formula	space group	method	result
CuRh5	P4/mmm, #123	HISS	volume of the conventional unit cell 79.27 Å³; number of formula units Z 1
face-centered cubic Ir	-	DFT (PBEsol)	cell volume V (4 atoms) 56.33 Å³
Al2InSb3	Cmc21	HSE06 hybrid DFT	volume of the conventional unit cell (24 atoms) 745.3 Å³; volume per atom 31.05 Å³
SnCo4U	F-43m, #216	r2SCAN meta-GGA	conventional cell volume 326.8 Å³; number of atoms in the cell 24
TlCaSCl	R3m, #160	optPBE-vdW	cell volume (hexagonal axes) 345.9 Å³; number of atoms in the cell 12; volume per atom 28.82 Å³
Ag4Yb	Pnma, #62	DFT (PBE)	unit cell volume (20 atoms) 418.4 Å³
Cd2BaGe2	I4/mmm, #139	r2SCAN meta-GGA	unit cell volume 251.3 Å³; number of formula units Z 2
NiCo2Ru3	P-3m1, #164	DFT (PBE)	cell volume V (6 atoms) 74.93 Å³
ordered Mg0.25Cd0.5Zn0.25O	Pmmm, #47	r2SCAN meta-GGA	cell volume V 93.28 Å³; number of atoms in the cell 8
Sn4S2TeSe	Pm, #6	DFT-LDA	cell volume 207.4 Å³; number of formula units Z 1; volume per atom 25.92 Å³
Mo3STe5	P3m1, #156	DFT-LDA	unit cell volume 206.4 Å³; number of atoms in the cell 9; volume per atom 22.93 Å³
GeBiSe3	P-31m, #162	r2SCAN+D3(BJ)	unit cell volume 279.9 Å³; number of formula units Z 2
Ca3GaAl3	C2/m	r2SCAN meta-GGA	cell volume V 710.9 Å³; number of atoms in the cell 28
Cs2Te3	Cmc21, #36	r2SCAN meta-GGA	unit cell volume 941.0 Å³; number of atoms in the cell 20
ordered ReSe0.5Te1.5	P-1, #2	r2SCAN+D3(BJ)	conventional cell volume (12 atoms) 295.0 Å³; volume per atom 24.58 Å³
IrMg2O4	Pna21, #33	r2SCAN meta-GGA	volume of the unit cell 606.5 Å³; number of atoms in the cell 56
Ti2C	P-3m1, #164	AM05	unit cell volume 38.84 Å³; number of formula units Z 1; volume per atom 12.95 Å³
Ni2Al3	R-3m, #166	DFT (PBEsol)	conventional cell volume (hexagonal axes, Z = 3) 200.2 Å³; volume per atom 13.34 Å³
CaBi2SnO6	R3	DFT (PBEsol)	unit cell volume (hexagonal axes, Z = 3) 439.2 Å³; volume per atom 14.64 Å³
NbTi2	I4/mmm, #139	PET-MAD-S 1.6 (machine-learned potential)	cell volume (6 atoms) 105.0 Å³
Pb3La5Br	P63/mcm, #193	PET-OMat-S (machine-learned potential)	unit cell volume 587.0 Å³; number of formula units Z 2
ZrMgLi2SeS3	Pm, #6	vdW-DF-cx	unit cell volume (Z = 1) 148.4 Å³
Bi2CrZr4	I4/mcm, #140	r2SCAN meta-GGA	unit cell volume 681.0 Å³; number of formula units Z 4
La3CAs	Pm-3m	DFT (PBEsol)	unit cell volume (5 atoms) 127.6 Å³
AgAt	F-43m, #216	r2SCAN meta-GGA	unit-cell volume 309.2 Å³; number of formula units Z 4
Mg2Sr	I41/amd	r2SCAN meta-GGA	conventional cell volume (Z = 4) 375.9 Å³; volume per atom 31.32 Å³
La3PbN	Pm-3m	r2SCAN+rVV10	unit cell volume 133.1 Å³; number of formula units Z 1
In3Zr5	Cmmm, #65	r2SCAN meta-GGA	unit cell volume 356.3 Å³; number of formula units Z 2; volume per atom 22.27 Å³
V2TiC2	R-3m, #166	PET-OMAD-S (machine-learned potential)	unit cell volume (hexagonal axes) 154.8 Å³; number of formula units Z 3
corundum-type Mg4Ta2O9	P-3c1	MACE-MPA-0 (machine-learned potential)	unit-cell volume (30 atoms) 335.5 Å³; volume per atom 11.18 Å³
Al2Au2MgSr	P-3m1, #164	r2SCAN meta-GGA	cell volume V (Z = 1) 130.2 Å³; volume per atom 21.70 Å³
NiCoLa2	R3m, #160	DFT (PBE)	unit-cell volume (hexagonal axes, Z = 3) 312.0 Å³